First-principles data

formula, space group, case, functional, remark, result, experiment
Sb₁₃SeTe₂₁, R3, -, TM, "doubtful: the moment doesn't fit the electron count, so bands are partly filled on this k-mesh", largest local spin magnetic moment μ_spin 0.128 μB, -
ScGd₃O, Pm3̄m, -, MACE-MPA-0 (machine-learned potential), not the ground state, lowest ω_opt(Γ) (< 0 if imaginary) 85.03 cm⁻¹, -
GaGe₂Sb, I4̄2d, -, r²SCAN+rVV10, -, elastic stiffness constant C11 97.8 GPa; elastic stiffness constant C12 42.2 GPa; elastic stiffness constant C13 40.5 GPa; elastic stiffness constant C33 99.1 GPa; elastic stiffness constant C44 50.0 GPa; elastic stiffness constant C66 50.7 GPa, -
C₁₃H₁₅ClO₇, P1, -, HSE06, -, computed direct band gap 3.33 eV; computed band gap with SOC 3.14 eV, -
Zn4In2O6(O2), P2/m, -, r²SCAN, -, mass density 6.09 g/cc; energy above the convex hull of competing phases 158 meV per atom; cohesive energy (E_coh) 3.83 eV atom⁻¹, -
farringtonite Mg₃P₂O₈, P2₁/c, at 600 K, r²SCAN, -, upper cut-off frequency enclosing 50% of the integrated spectral thermal conductivity κ(ω) 84 cm⁻¹; upper cut-off frequency enclosing 90% of the integrated spectral thermal conductivity κ(ω) 217 cm⁻¹, -
Zr2S3Se, Fmm2, -, rVV10, -, Debye temperature from elastic constants 292.6 K, -
ZnK₂Si₂O₆, C222₁, -, r²SCAN, -, "constant-volume specific heat (Cv, 298 K) 0.661 J/(g K)", -
Ti5NbPt2, P-4m2, "(001) surface, ending in Ti2Pt over Ti", r²SCAN, -, electron work function 4.22 eV, -
CeGeI6, C2/m, -, HSE06, -, computed electronic band gap of a single layer 1.35 eV, -
thortveitite-type Y₂Si₂O₇, -, +1% biaxial strain in the (001) plane, r²SCAN, -, "lowest ω_opt(Γ) (< 0 if imaginary) 108.2 cm⁻¹; orientationally averaged electronic relative permittivity εr,∞ 3.059; static refractive index n(0) averaged over directions 1.749", "unstrained Y2Si2O7 (phase not stated): refractive index = 1.744 (at 589 nm, greatest principal value)"
Ga₂Te₅, I4/m, -, r²SCAN+rVV10, -, E_hull 0.0 meV per atom; cohesive energy (E_coh) 2.94 eV atom⁻¹; mass density 5.87 g/cc; formation energy with SOC -0.282 eV atom⁻¹, "density = 5.85 g/cm³ (tetragonal, single crystal, directly measured density)"
SnAuAgBaSe₄, C2, -, r²SCAN+rVV10, -, average phonon frequency of the Ag atoms 80 cm⁻¹; average phonon frequency of the Ba atoms 70 cm⁻¹; average phonon frequency of the Au atoms 71 cm⁻¹; average phonon frequency of the Sn atoms 143 cm⁻¹; average phonon frequency of the Se atoms 137 cm⁻¹, -
Zn₂MgF₆, P3̄1m, positive charge carriers (holes), r²SCAN+SOC, -, thermopower at 900 K for a doping level of 1e+18 cm⁻³ 888 μV K⁻¹; thermopower at 900 K for a doping level of 1e+19 cm⁻³ 690 μV K⁻¹; thermopower at 900 K for a doping level of 1e+20 cm⁻³ 492 μV K⁻¹; thermopower at 900 K for a doping level of 1e+21 cm⁻³ 297 μV K⁻¹, -
MoAg₃Br₆Cl₂, C2/m, -, r²SCAN+U+rVV10, -, volume per atom 26.0 Å³/atom, -
MoRuPdO₆, P1̄, -, r²SCAN, -, volume per atom 11.2 Å³/atom, -
Au₄Sr₂GeSi₃, P4̄m2, -, r²SCAN, "metallic, and in good metals electrons carry most of the heat", B/G ratio 2.94; P-wave velocity VP 3.80 km/s; vt 1.84 km/s; average sound velocity 2.07 km/s; T_Debye 225 K; glass limit of κ_lat 0.56 W/m·K, -
amorphous Si50K30B20 oxide, -, -, r²SCAN+rVV10, a learned potential made the glass; the cells have voids, electronic dielectric constant 2.14; static dielectric constant (electronic + ionic) 5.52, -
InRhLi₄, P2₁/m, -, r²SCAN, -, n(Rh 4d) per atom summed over filled states 8.8; centre of gravity of the occupied Rh 4d states with respect to the Fermi energy -1.62 eV; n(In 5s) per atom summed over filled states 1.4; centre of gravity of the occupied In 5s states with respect to the Fermi energy -5.66 eV; n(In 5p) per atom summed over filled states 2.8; centre of gravity of the occupied In 5p states with respect to the Fermi energy -1.85 eV, -
Nb₂K₃AsSe₁₁, Cc, -, BLYP, it relaxed far from the starting structure, ΔEf -0.76 eV atom⁻¹, -
GaFe₂MoN, P4/mmm, -, r²SCAN, -, modulus of rigidity (G) 110 GPa; tensile modulus 281 GPa; ν 0.28; mass density 8.16 g/cc; bulk modulus −V(∂P/∂V) 212 GPa; universal anisotropy factor AU 0.48, -
Al₆Sr₂O₁₁, Pnnm, "(001) face, outermost layer AlO₂ (out of AlO₄), subsurface Sr₄Al₂O₆, from the bulk band edges", HSE06, -, conduction band minimum below the vacuum level 0.75 eV, -
NbZrC₂, P4/mmm, -, r²SCAN, -, computed VBM–CBM gap 0.00 eV, -
PbCdLi₂, F4̄3m, -, r²SCAN, -, 450 nm reflectance 65 %; 550 nm reflectance 51 %; 633 nm reflectance 47 %; 650 nm reflectance 47 %, -
NiNbAs, Pnma, -, r²SCAN, -, free-carrier plasma frequency 2.1 eV; rms Fermi velocity 0.43 ×10⁶ m/s; Fermi-level density of states g(EF) summed over spin 0.12 per eV per atom; electron–phonon mass-enhancement parameter λ 0.11; transport electron-phonon coupling constant 0.11; phonon energy at 50% of the integrated transport EPC strength λtr 18 meV, -
Fe₂HgRbCl₈, C2/m, -, r²SCAN+U+rVV10, -, valence-band effective DOS at room temperature 4.1e+20 cm^-3; separation of the two highest valence bands in the VBM spin channel 1.88 eV; energy separation between the spin-up and spin-down valence-band maxima 1.67 eV, -
AlGaCu₂Te₄, I4̄, -, r²SCAN, doubtful, ε(0) 11.8, -
Zn₆Rh₅Ni, Immm, -, r²SCAN, -, dNN(Ni–Zn) 2.54 angstrom; dNN(Rh–Zn) 2.54 angstrom, -
Al₂InP₃, Cc, Co(In) center, r²SCAN with HSE06 band edges, -, no. of unpaired electrons for defect charge +1 1; no. of unpaired electrons for defect charge 0 2; no. of unpaired electrons for defect charge -1 3, -
InLuO₃, Pnma, "(100) face, 11.4 Å film", HSE06, -, computed min. direct gap 3.231 eV, -
Na₂Cu₇O₁₄Se₄Cl₄, P1̄, -, r²SCAN+U, -, mean-field ordering temperature 86 K; paramagnetic Curie temperature θp 6.2 K; spin-wave bandwidth 87 meV, -
PtZnSr₂O₆, R3̄, -, r²SCAN, -, n(Zn 3d) per atom summed over filled states 9.9; centre of gravity of the occupied Zn 3d states with respect to the Fermi energy -4.87 eV; n(Pt 5d) per atom summed over filled states 7.1; centre of gravity of the occupied Pt 5d states with respect to the Fermi energy -5.18 eV; n(O 2p) per atom summed over filled states 5.1; centre of gravity of the occupied O 2p states with respect to the Fermi energy -2.58 eV, -